Simulation summary

Compound & Symmetry & Functional & Result \\
\hline
KTlInTaSe4 & I222, #23 & r²SCAN+D3(BJ)-ATM & volume of the conventional unit cell (16 atoms) 489.5 Å³; volume per atom 30.59 Å³ \\
Ti-Mo-Al compound Ti3MoAl2 & P4/mmm, #123 & PET-MAD-S 1.6 (machine-learned potential) & unit cell volume (Z = 1) 96.52 Å³ \\
Ag8MnAs7Se16 & P-1, #2 & r²SCANh & unit cell volume 736.6 Å³; number of formula units Z 1; volume per atom 23.02 Å³ \\
LuTi2InC & P4/mmm & LDA & cell volume 81.39 Å³; number of formula units Z 1 \\
YLuCl3F3 & Fmm2, #42 & PET-MAD-S 1.6 (machine-learned potential) & cell volume 849.1 Å³; number of atoms in the cell 32 \\
scandium molybdenum fluoride ScMoF6 & P-6, #174 & r²SCAN & unit cell volume (Z = 2) 237.6 Å³ \\
Sc5B2N7 & R3m, #160 & r²SCAN & cell volume (hexagonal axes, 42 atoms) 514.5 Å³ \\
SnSi3C4 & P-43m, #215 & LDA & cell volume V 90.62 Å³; number of atoms in the cell 8 \\
Y5AsSb4 & I4/mmm, #139 & r²SCAN & volume of the conventional unit cell 578.2 Å³; number of atoms in the cell 20; volume per atom 28.91 Å³ \\
ZrGe & P63/mmc & PET-OMat-S (machine-learned potential) & conventional cell volume 86.30 Å³; number of atoms in the cell 4 \\
W-Hg compound W8Hg & I4/mmm, #139 & HSE & unit cell volume (18 atoms) 293.3 Å³ \\
CsK4ClI4 & Immm, #71 & GGA-PBEsol & volume of the conventional unit cell (20 atoms) 851.8 Å³ \\
Nb-V-Co compound NbVCo & P4_122, #91 & GGA-PBEsol & unit cell volume (12 atoms) 161.2 Å³ \\
Pa4N5Te3 & Cmcm, #63 & r²SCAN & unit-cell volume 969.6 Å³; number of atoms in the cell 48 \\
SiSn & P-6m2, #187 & GGA-PBE & volume of the conventional unit cell 220.4 Å³; number of formula units Z 4 \\
RbK3Na2Al2H12 & P-4m2, #115 & r²SCAN & unit-cell volume (20 atoms) 266.0 Å³ \\